Within GGA-PBEsol, TaNiSi (F-43m) is found to have a volume of the unit cell of 176.6 Å³ and a number of atoms in the cell of 12. Within PBEsol+SOC, Nb2Al (I4/mmm) is found to have a volume of the unit cell (6 atoms) of 102.3 Å³ and a volume per atom of 17.04 Å³.